{"compound": "triclinic potassium metaarsenate", "space_group": "No. 2", "method": "DFT (r2SCAN)", "volume of the conventional unit cell [Å³]": 528.0, "number of formula units Z": 6}
{"compound": "monoclinic K3 La1 Te6 Y2", "space_group": "No. 12", "method": "r²SCAN+rVV10", "volume of the conventional unit cell [Å³]": 866.6, "number of atoms in the cell": 24, "volume per atom [Å³]": 36.11}
{"compound": "orthorhombic Ge2 S1 Te1", "space_group": "No. 26", "method": "r²SCAN+rVV10", "volume of the conventional unit cell [Å³]": 198.8, "number of atoms in the cell": 8}
{"compound": "NbFe6Ge6", "space_group": "P6/mmm", "method": "DFT (r2SCAN)", "volume of the conventional unit cell (13 atoms) [Å³]": 176.9, "volume per atom [Å³]": 13.61}
{"compound": "spinel cadmium gallate", "method": "hybrid DFT (HSE06)", "volume of the conventional unit cell (Z = 8) [Å³]": 638.4}
{"compound": "hexagonal B6 Hf2 Si1", "space_group": "No. 191", "method": "TM", "volume of the conventional unit cell [Å³]": 85.18, "number of formula units Z": 1}
{"compound": "trigonal H1 N1 Ti4", "space_group": "No. 164", "method": "DFT (r2SCAN)", "volume of the conventional unit cell (Z = 1) [Å³]": 72.90, "volume per atom [Å³]": 12.15}
{"compound": "monoclinic Br1 Cl1 Cs1 In1 O3 Te1", "space_group": "No. 14", "method": "hybrid DFT (HSE06)", "volume of the conventional unit cell (Z = 4) [Å³]": 856.3}
{"compound": "tetragonal Fe3 Mo1 Si2", "space_group": "No. 123", "method": "MS-B86bl", "volume of the conventional unit cell (Z = 1) [Å³]": 66.44}
{"compound": "tetragonal Cu1 Ta1 Ti2", "space_group": "No. 139", "method": "DFT-PBEsol", "volume of the conventional unit cell [Å³]": 249.2, "number of formula units Z": 4}
{"compound": "trigonal Ba1 Ca2 F6", "space_group": "No. 164", "method": "DFT-PBE", "volume of the conventional unit cell [Å³]": 144.9, "number of formula units Z": 1, "volume per atom [Å³]": 16.10}
{"compound": "trigonal Cd1 Hg1 S1 Se1", "space_group": "No. 156", "method": "Stillinger-Weber (force field)", "volume of the conventional unit cell [Å³]": 105.5, "number of formula units Z": 1, "volume per atom [Å³]": 26.37}
{"compound": "orthorhombic gallium antimonate", "space_group": "No. 30", "method": "DFT-PBEsol", "volume of the conventional unit cell (Z = 2) [Å³]": 128.3, "volume per atom [Å³]": 10.69}
{"compound": "triclinic lutetium hydroxide", "space_group": "No. 1", "method": "r²SCAN+D4", "volume of the conventional unit cell [Å³]": 136.9, "number of atoms in the cell": 14}
{"compound": "tetragonal B2 Fe5 Sb1", "space_group": "No. 140", "method": "DFT (r2SCAN)", "volume of the conventional unit cell (32 atoms) [Å³]": 371.5}
{"compound": "tetragonal Sn2 Ta1 V5", "space_group": "No. 115", "method": "DFT (r2SCAN)", "volume of the conventional unit cell [Å³]": 129.0, "number of atoms in the cell": 8}